MoTeSe in P-3m1 was studied in rev-vdW-DF2, where its interlayer slip barrier (harder-to-shear interface if there are two) equals 4.95 meV/Å².
GeTe in P6$_{3}$mc was studied in optB86b-vdW, where its interlayer slip barrier (harder-to-shear interface if there are two) equals 24.06 meV/Å².